Compound  Symmetry  Method  Result  observed
Al₈Ir₂V  Immm, No. 71  DFT-r2SCAN  shear modulus of elasticity 102 GPa; Young's modulus of elasticity 251 GPa; negative ratio of transverse to axial strain 0.22; calculated density 6.58 g/cm³; bulk modulus (K) 151 GPa; universal anisotropy index A^U 0.11  -
Br₂CeCl₄K₂  C2/m, No. 12  r2SCAN+rVV10  shear modulus of elasticity 4.1 GPa; Young's modulus of elasticity 11.2 GPa; negative ratio of transverse to axial strain 0.36; calculated density 3.07 g/cm³; bulk modulus (K) 13.4 GPa; universal anisotropy index A^U 1.1  -
Ca2MgAgN  P4/mmm  DFT-r2SCAN  shear modulus of elasticity 32.9 GPa; Young's modulus of elasticity 83.5 GPa; negative ratio of transverse to axial strain 0.27; calculated density 3.68 g/cm³; bulk modulus (K) 59.4 GPa; universal anisotropy index A^U 0.16  -
La₄Ni₃Pt  Pmm2, No. 25  DFT-r2SCAN  shear modulus of elasticity 14.8 GPa; Young's modulus of elasticity 41.2 GPa; negative ratio of transverse to axial strain 0.39; calculated density 8.21 g/cm³; bulk modulus (K) 62.3 GPa; universal anisotropy index A^U 1.7  -
GeNiV₂  P2₁/m, No. 11  DFT-r2SCAN  shear modulus of elasticity 85.4 GPa; Young's modulus of elasticity 218 GPa; negative ratio of transverse to axial strain 0.28; calculated density 7.61 g/cm³; bulk modulus (K) 163 GPa; universal anisotropy index A^U 0.26  -
Ra₃SeSi₃Sn  C2/m, No. 12  r2SCAN+rVV10  shear modulus of elasticity 21 GPa; Young's modulus of elasticity 52 GPa  -
SrAuAs  P63/mmc  DFT-r2SCAN  shear modulus of elasticity 35.9 GPa; Young's modulus of elasticity 90.7 GPa; negative ratio of transverse to axial strain 0.26; calculated density 8.03 g/cm³; bulk modulus (K) 59.2 GPa; universal anisotropy index A^U 0.46  -
Fe₈O₁₆Ti₃  I-42d, No. 122  r2SCAN+U  shear modulus of elasticity 56 GPa; Young's modulus of elasticity 147 GPa  -
AlGa₃Ni₃Pd  R3, No. 146  DFT-r2SCAN  shear modulus of elasticity 68.5 GPa; Young's modulus of elasticity 180 GPa; negative ratio of transverse to axial strain 0.32; calculated density 8.39 g/cm³; bulk modulus (K) 163 GPa; universal anisotropy index A^U 0.08  -
gamma-TiCu  P4/nmm  DFT-r2SCAN  shear modulus of elasticity 67.1 GPa; Young's modulus of elasticity 174 GPa; negative ratio of transverse to axial strain 0.30; calculated density 6.56 g/cm³; bulk modulus (K) 145 GPa; universal anisotropy index A^U 0.68  TiCu (amorphous): Young's modulus = 96.7 GPa (293 K), Poisson's ratio = 0.36 (293 K); TiCu (amorphous): density = 6.25 g/cm³
Y2MnRh3  R-3m  DFT-r2SCAN  shear modulus of elasticity 49.0 GPa; Young's modulus of elasticity 131 GPa; negative ratio of transverse to axial strain 0.34; calculated density 8.42 g/cm³; bulk modulus (K) 132 GPa; universal anisotropy index A^U 0.86  -
C₆Fr₂IrLiN₆  Fm-3m, No. 225  DFT-r2SCAN  shear modulus of elasticity 7.1 GPa; Young's modulus of elasticity 19.6 GPa; negative ratio of transverse to axial strain 0.38; calculated density 4.29 g/cm³; bulk modulus (K) 27.8 GPa; universal anisotropy index A^U 3.3  -